Simulation summary

crystal, symmetry, method, result
MnZrI6, "P-31c, trigonal", r2SCAN+U+rVV10, unit cell volume 603.7 Å³; number of formula units Z 2
TiNb3Co2Si4, "C2, monoclinic", GGA-PBEsol, volume of the conventional unit cell 275.5 Å³; number of atoms in the cell 20
Pt2GeSi, "Pmn21, orthorhombic", CHGNet 0.3.0 (machine-learned potential), unit-cell volume 132.7 Å³; number of formula units Z 2; volume per atom 16.59 Å³
Sc3AlN4, R-3m, GGA-PBEsol, cell volume V (hexagonal axes) 250.5 Å³; number of formula units Z 3
RuCuAl, "Cmcm, orthorhombic", r2SCAN+rVV10, volume of the conventional unit cell (Z = 4) 155.4 Å³; volume per atom 12.95 Å³
Ba2Cu2CoO2S2, "I4/mmm, tetragonal", r²SCAN, unit cell volume (Z = 2) 310.9 Å³
Nb6AlSn, "Pm-3, cubic", r²SCAN, unit-cell volume 144.0 Å³; number of formula units Z 1
LiAgCl2, "Pmmn, orthorhombic", GGA-PBEsol, unit cell volume 148.5 Å³; number of atoms in the cell 8
EuCd2As2, "P-3m1, trigonal", r2SCAN+rVV10, cell volume V (5 atoms) 123.1 Å³
BaSrAuGe2Si, "Fmmm, orthorhombic", r²SCAN, volume of the conventional unit cell (48 atoms) 1246 Å³
ordered In0.4Al0.6P0.8As0.2, "R3m, rhombohedral", r2SCAN+rVV10, "unit cell volume (hexagonal axes, 30 atoms) 684.0 Å³"
ordered Si0.5Ge0.5, "Ama2, orthorhombic", MACE-MPA-0 (machine-learned potential), cell volume V (16 atoms) 347.6 Å³
SrCa3S2Cl4, "Pm, monoclinic", PET-OMat-S+D3(BJ) (machine-learned potential), conventional cell volume 262.5 Å³; number of formula units Z 1
Sr8Mn15CdSb16, "Cm, monoclinic", r2SCAN+rVV10, unit-cell volume 2236 Å³; number of formula units Z 2
AlAs, -, HSE, unit cell volume 183.7 Å³; number of formula units Z 4; volume per atom 22.96 Å³
Cs2HgPb, "Cmcm, orthorhombic", HSE, conventional cell volume (Z = 4) 786.2 Å³